post-perovskite calcium stannate, temperature: 600 K by DFT-r2SCAN → frequency below which heat is carried in 100 nm grains (50%) 123 cm-1, frequency below which heat is carried in 100 nm grains (90%) 335 cm-1
PdHo2BaO5 (space group P4/mbm), temperature: 600 K by DFT-r2SCAN → frequency below which heat is carried in 100 nm grains (50%) 78 cm-1, frequency below which heat is carried in 100 nm grains (90%) 407 cm-1